Computed values

Ta3SBr7 in Cm, No. 8 by r2SCAN+rVV10 -> principal EFG component V_zz at the S site -1.47 ×10²¹ V/m², η of the EFG at S 0.02, S quadrupolar coupling constant C_Q (absolute value) 2.47 MHz, highest-frequency S NQR line 1.24 MHz
Ge13Sb13Te32 in P1, No. 1 by r2SCAN+rVV10 -> occupied Sb 5p band centre relative to E_F -4.15 eV, occupation n_5s per Te atom 1.8, occupied Te 5s band centre relative to E_F -11.51 eV, occupation n_5p per Te atom 4.2, occupied Te 5p band centre relative to E_F -3.04 eV
ScHf5Fe4 in P4/mmm, No. 123 by r²SCAN -> minimum Hf–Fe interatomic distance 2.69 Å, distance between nearest scandium atoms 3.14 Å
CaAuZn2Ga in Imm2, No. 44 by r²SCAN -> real part of the relative permittivity at 633 nm -18, imaginary permittivity ε″ at 633 nm 17
HfFePt2 in I4/mmm, No. 139 by r²SCAN -> density of electronic states at ε_F 0.44 per eV per atom
Ta8BP3 in P422, No. 89 by GAM -> V/N 14.3 Å³ per atom
lithiomarsturite (LiCa2Mn2Si5O14(OH)) by r2SCAN+U -> electron effective mass m_e* at 8° from the (001) normal 0.46 m0, electron effective mass m_e* at 16° to [1−10] 0.48 m0, electron effective mass m_e* at 11° to [110] 0.50 m0
K2HgZrI6 in R3, No. 146 by r2SCAN+rVV10 -> centre of gravity of the occupied I 5p states with respect to the top of the valence band -2.25 eV
Mg6AuZn in I4/mmm, No. 139 by r²SCAN -> bulk resistivity at room temperature 7.4 uOhm cm
Li4BeCl6 in Cc, No. 9 by HSE06 -> theoretical E_g 7.30 eV
PdIn10S10 in Pbam, No. 55 by r2SCAN+rVV10 -> average QTAIM charge of Pd -0.95 e, average QTAIM charge of In 1.06 e, average QTAIM charge of S -0.97 e
CoSc(BO3)2 in R-3, No. 148, temperature: 300 by Boltzmann equation in the hybrid HSE06 -> orientation-averaged phonon thermal conductivity at room temperature calculated with the HSE06 hybrid functional 26.8 W/m·K, HSE06 Boltzmann-transport lattice thermal conductivity κ_l along the poorest-conducting direction at room temperature 20.91 W/m·K, HSE06 Boltzmann-transport lattice thermal conductivity anisotropy (highest/lowest direction) at room temperature 1.42, phonon ⟨Γ/ω⟩ at room temperature (HSE06, BTE) 0.76 %, ratio of coherences' conductivity κ_C to total lattice thermal conductivity at room temperature (Boltzmann equation, HSE06) 1.06 %
magnesium oxide (001)/palladium(001) interface by r2SCAN+rVV10 -> interface spacing 2.47 Å
Ag(C4H4N2)(NO2) in C2/c by r2SCAN+rVV10 -> elastic modulus c44 4.0 GPa, elastic modulus c55 13.0 GPa, elastic modulus c66 9.5 GPa, elastic modulus c15 11.4 GPa, elastic modulus c25 9.2 GPa, elastic modulus c35 1.3 GPa
EuV2O6(IO3) in Pbcm, No. 57 by r2SCAN shifted to the HSE06 gap -> theoretical absorption onset energy minus bandgap 0.01 eV, direct absorption onset at α = 10 μm⁻¹ 2.83 eV, 589 nm absorption coefficient due to k-conserving transitions 0.00 per μm, ideal solar cell efficiency η (thickness L = 0.5 μm, direct absorption) 8.5 %
Zn3W3O8 in Cm, No. 8 by r2SCAN+U (remark: the magnetic order is undecided) -> maximum magnetic moment on an individual atom 0.87 μ_B, volume magnetization μ_0M 0.00 T
SiO2 in Imma, No. 74 by HSE06 -> theoretical E_g 7.17 eV; vs observed: SiO2 (phase not stated): band gap 8.6 eV
germanium dioxide (10-11) [P3121] with a CoGa(110) [Pm-3m] overlayer by r2SCAN+rVV10 with HSE06 band edges (remark: this method failed a lab check: a barrier's change between two metals on one substrate) -> n-SBH 1.32 eV, p-SBH 4.11 eV
Tl4LaF7 in C2/m, No. 12 by r2SCAN+rVV10 -> formation energy from the elements -2.65 eV atom⁻¹
LiTb2Ni6Al7Si2 in Cmmm, No. 65 by r²SCAN -> formation energy from the elements -0.63 eV atom⁻¹
Mg2Ni3O8 in C2/m, No. 12 by r2SCAN+U -> electron polaron coupling constant α 0.922, electron-polaron binding energy E_b 61 meV, conduction-band polaron mass 1.8 m0, hole Fröhlich coupling constant 1.78, hole polaron binding energy 120 meV, polaron mass for holes 8.4 m0
Th2Co in C2/m, No. 12 by r²SCAN -> formation energy from the elements -0.14 eV atom⁻¹
NaTlCdCl6 in P-31c by r2SCAN+rVV10 -> formation energy from the elements -1.38 eV atom⁻¹
Sr4As2O(001) [I4/mmm]/Na2PtO2(010) [Immm] by r2SCAN+rVV10 with HSE06 band edges -> hole barrier from Sr4As2O into Na2PtO2 1.09 eV, electron barrier from Na2PtO2 into Sr4As2O -0.35 eV